First-principles data

Within the study of adsorption in HSE06+D4 (starting from r2SCAN's structures), a (110)-oriented PrMnO4 surface [I41/amd] (slab: large) is found to have an adsorption energy E_ads of OH calculated using HSE06 with the D4 dispersion correction of 1.873 eV.